Q: What does r2SCAN+rVV10 give for SrEuZr₂O₆ (space group R32, no. 155)?
A: The cell volume (hexagonal axes, Z = 3) is 412.5 Å³ and the volume per atom is 13.75 Å³.